Simulation summary

Task: estimate the PET-OMAD-S (machine-learned potential) result for hexagonal SiGe (space group P6₃/mmc).
Answer: volume of the conventional unit cell (4 atoms) 70.34 Å³

Task: estimate the PET-OMat-S (machine-learned potential) result for monoclinic Nb₄AsP₃ (space group Cm).
Answer: volume of the conventional unit cell (16 atoms) 265.5 Å³ and volume per atom 16.59 Å³

Q: What does SevenNet-l3i5 (machine-learned potential) give for KLiTa2O6 (space group R3m)?
A: The volume of the conventional unit cell (hexagonal axes) is 387.7 Å³ and the number of formula units Z is 3.

Q: What does MS1 give for ScSnIO6 (space group P312)?
A: The volume of the conventional unit cell (Z = 1) is 129.8 Å³.

Task: estimate the BEEF-vdW result for TiW2C2 (space group Immm).
Answer: volume of the conventional unit cell 118.5 Å³ and number of formula units Z 2

Q: What does WC give for Hg2SnS3 (space group P-3m1)?
A: The volume of the conventional unit cell (6 atoms) is 127.9 Å³.

Task: estimate the r²SCAN result for monoclinic Cu₂PdLa₂ (space group C2/m).
Answer: volume of the conventional unit cell 463.2 Å³ and number of atoms in the cell 20

Task: estimate the SevenNet-0 (machine-learned potential) result for monoclinic Zn₄Pt₄AgCuLa₂ (space group P2/m).
Answer: volume of the conventional unit cell 220.8 Å³ and number of formula units Z 1

Q: What does r²SCAN give for Ba2OsO6 (space group P-3m1)?
A: The volume of the conventional unit cell (9 atoms) is 128.6 Å³.

Q: What does r²SCAN give for orthorhombic Zn₃Pd₄Mn (space group Pmmm)?
A: The volume of the conventional unit cell (Z = 1) is 113.5 Å³.

Q: What does PBE+U give for monoclinic Bi₂Eu₂O₅ (space group P2₁/c)?
A: The volume of the conventional unit cell is 320.4 Å³ and the number of formula units Z is 2.

Q: What does r²SCAN give for tetragonal K₂SCl₄I₂ (space group I4/m)?
A: The volume of the conventional unit cell (Z = 2) is 561.1 Å³.

Task: estimate the r²SCAN result for tetragonal Al₄InN₂As₃ (space group I4̄m2).
Answer: volume of the conventional unit cell 353.7 Å³ and number of formula units Z 2

Q: What does rev-vdW-DF2 give for monoclinic RhInBr₆ (space group C2)?
A: The volume of the conventional unit cell is 463.7 Å³ and the number of formula units Z is 2.

Q: What does PET-OMat-S (machine-learned potential) give for trigonal CuNiCo (space group P3m1)?
A: The volume of the conventional unit cell (3 atoms) is 33.39 Å³.

Task: estimate the B3LYP result for α-divanadium carbide.
Answer: volume of the conventional unit cell (12 atoms) 130.2 Å³ and volume per atom 10.85 Å³

Q: What does r²SCAN give for Gd3GaS6 (space group Cmc21)?
A: The volume of the conventional unit cell is 940.0 Å³, the number of formula units Z is 4 and the volume per atom is 23.50 Å³.

Task: estimate the PET-OMat-S (machine-learned potential) result for rhombohedral WTa₄ (space group R3̄m).
Answer: volume of the conventional unit cell (hexagonal axes, 15 atoms) 266.9 Å³

Task: estimate the r²SCAN result for monoclinic Ga₃AlPt₄Mg₂ (space group C2).
Answer: volume of the conventional unit cell 666.8 Å³, number of atoms in the cell 40 and volume per atom 16.67 Å³

Q: What does PET-MAD-S 1.6 (machine-learned potential) give for Al2In3P3Sb2 (space group Cm)?
A: The volume of the conventional unit cell is 536.8 Å³ and the number of formula units Z is 2.

Task: estimate the LDA result for Cd3Ga2GeO8 (space group Cm).
Answer: volume of the conventional unit cell (Z = 2) 329.6 Å³

Q: What does r²SCAN give for WAl5 (space group P6322)?
A: The volume of the conventional unit cell is 181.3 Å³ and the number of formula units Z is 2.

Task: estimate the GGA-PBEsol result for cubic PbInLi₂ (space group Fm3̄m).
Answer: volume of the conventional unit cell (Z = 4) 322.4 Å³ and volume per atom 20.15 Å³

Task: estimate the r²SCAN result for monoclinic GaZnAgSe₃ (space group Cm).
Answer: volume of the conventional unit cell (Z = 2) 290.0 Å³ and volume per atom 24.17 Å³

Task: estimate the MACE-MPA-0 (machine-learned potential) result for MgZn5O6 (space group C2/m).
Answer: volume of the conventional unit cell (Z = 2) 242.5 Å³

Task: estimate the r2SCAN+U result for orthorhombic VLa₃O₆ (space group Cmc2₁).
Answer: volume of the conventional unit cell 640.4 Å³ and number of atoms in the cell 40

Task: estimate the optB88-vdW result for cubic Ca₃AsBr₃ (space group Pm3̄m).
Answer: volume of the conventional unit cell 205.3 Å³ and number of formula units Z 1

Q: What does LDA give for trigonal CdGe₂SnO₅ (space group P3m1) (remark: doubtful: it relaxed to a cell whose proportions differ from the given one's by over 8%)?
A: The volume of the conventional unit cell (Z = 1) is 121.6 Å³.

Q: What does SCAN give for BaSr2CaTe4 (space group Cmmm)?
A: The volume of the conventional unit cell is 604.8 Å³ and the number of formula units Z is 2.

Q: What does MS1 give for half-Heusler CoTiAs?
A: The volume of the conventional unit cell is 171.7 Å³ and the number of formula units Z is 4.

Task: estimate the r2SCAN+rVV10 result for KCoNiIn9 (space group P-6m2).
Answer: volume of the conventional unit cell (12 atoms) 279.2 Å³ and volume per atom 23.27 Å³

Q: What does HSE06 give for monoclinic Bi₂Se₃O₁₀ (space group C2/c)?
A: The volume of the conventional unit cell is 936.6 Å³, the number of formula units Z is 4 and the volume per atom is 15.61 Å³.